{"formula": "EuMg₂Sb₂", "sg": "P-3m1, No. 164", "xc": "revPBE", "unit cell volume (5 atoms) [Å³]": 152.8, "volume per atom [Å³]": 30.55}
{"formula": "Ba₂TiNbO₆", "sg": "P4/mmm, No. 123", "xc": "GGA-PBEsol", "unit cell volume (10 atoms) [Å³]": 131.1, "volume per atom [Å³]": 13.11}
{"formula": "NiAs-type ZrTe", "xc": "GGA-PBE", "cell volume (4 atoms) [Å³]": 95.72}
{"formula": "ScAu₄As₂", "sg": "P4₂/mnm, No. 136", "xc": "GGA-PBEsol", "unit-cell volume [Å³]": 260.9, "number of formula units Z": 2}
{"formula": "AuCdSb", "sg": "F-43m, No. 216", "xc": "r²SCAN", "unit-cell volume [Å³]": 288.1, "number of formula units Z": 4}
{"formula": "NbFeAs", "sg": "F-43m, No. 216", "xc": "r²SCAN", "unit cell volume [Å³]": 181.7, "number of atoms in the cell": 12}
{"formula": "Cu3Ga4Se8", "sg": "Pm", "xc": "r²SCAN+rVV10", "cell volume V [Å³]": 333.0, "number of formula units Z": 1}
{"formula": "tetragonal LaNbO₄", "xc": "HSE", "volume of the unit cell [Å³]": 338.5, "number of atoms in the cell": 24}
{"formula": "NiCu₂Au₁₃", "sg": "I4/mmm, No. 139", "xc": "r²SCAN", "cell volume [Å³]": 526.1, "number of formula units Z": 2}
{"formula": "Li₂InGaS₄", "sg": "I-4, No. 82", "xc": "SCAN+rVV10", "unit cell volume [Å³]": 335.1, "number of formula units Z": 2, "volume per atom [Å³]": 20.94}
{"formula": "anatase-type SnO₂", "xc": "GGA-PBEsol", "conventional cell volume (Z = 4) [Å³]": 165.1}
{"formula": "Ir", "xc": "GGA-PBE", "cell volume (4 atoms) [Å³]": 58.03}